Simulation summary

[r²SCAN] orthorhombic Hf3MgZn4 (Pmmm, no. 47): L* = 79, CIELAB a* = 0.00, colour coordinate b* = 0.00, chroma in the CIE L*a*b* colour space = 0.00
[r2SCAN+U] triclinic CrF2O8P2V (P-1, no. 2), 300 K: force from third-order IFCs as % of that from second-order IFCs at classical thermal displacements = 15, percentage of the inverse lifetime of heat-carrying phonons due to four-phonon collisions = 7, off-diagonal contribution to lattice thermal conductivity in percent = 4
[r2SCAN+rVV10] amorphous Zr–Ta–Hf–O (15 at.% Zr, 13.1 at.% Ta, 3.1 at.% Hf and 68.8 at.% O) (remark: a learned potential made the glass): constant-volume specific heat (harmonic approximation, 100 K) = 0.140 J/(g K), constant-volume specific heat (harmonic approximation, 150 K) = 0.213 J/(g K), constant-volume specific heat (harmonic approximation, 200 K) = 0.271 J/(g K), constant-volume specific heat (harmonic approximation, 250 K) = 0.314 J/(g K), constant-volume specific heat (harmonic approximation, 300 K) = 0.346 J/(g K), constant-volume specific heat (harmonic approximation, 400 K) = 0.387 J/(g K)
[r²SCAN] rhombohedral Ac6IrO12 (R-3, no. 148): cell volume per atom = 17.6 Å³/atom
[r2SCAN+rVV10] monoclinic Pd3Te16V4 (C2/m, no. 12): V spin moment magnitude (with SOC) = 1.45 Bohr magnetons, net spin magnetisation including spin-orbit coupling = 0.22 μB per formula unit
[r2SCAN with HSE06 band edges] orthorhombic B2BaSe6 (Cmce, no. 64), As on the Se site (AsSe), Wyckoff site 16g, x = 0.21, y = 0.19, z = 0.59, growth conditions minimizing the defect's E_form: ΔE_f(q = +1) with the Fermi energy at the VBM = 0.66 eV, ΔE_f(q = 0) with the Fermi energy at the VBM = 1.40 eV, ΔE_f(q = -1) with the Fermi energy at the VBM = 2.55 eV
[SevenNet-l3i5 (machine-learned potential)] tetragonal LaSc4 (I4/mmm, no. 139): lowest zone-centre optic mode frequency (negative when imaginary) = 61.45 cm⁻¹
[r2SCAN+rVV10] Al2Mn3O12Si3 garnet: ΔE_f = -2.85 eV per atom; vs expt.: formation enthalpy = -5693.6 kJ/mol (spessartine, 298 K)
[r2SCAN+SOC] C6H12MnO14P2 (P-1): magnetic polarization J (spin only) = 0.18 T
[r²SCAN] trigonal BiI6KSr (P312, no. 149), at the lattice parameters of KCaBiI6: nearest-neighbor distance averaged over all atoms = 3.150 Å, average distance from the Sr site to its 6 nearest neighbors = 3.247 Å
[r²SCAN] hexagonal NbNi2Sn (P6_3/mmc, no. 194): ε_2^inter(3 eV) = 22, ε_2^inter(5 eV) = 8.3
[r²SCAN] tetragonal GePt3Si4Sr2 (P-4m2, no. 115): ε_2^inter(3 eV) = 7.6, ε_2^inter(5 eV) = 7.8